Computed values

r2SCAN gives the (100) facet of orthorhombic Al2Ca3Ge3 (Pnma, No. 62) a molecular CH4 adsorption energy (DFT, r2SCAN) of -0.18 eV. HSE06 gives trigonal B2CaO6Zn2 (P-3, No. 147) a calculated electronic band gap of 5.18 eV.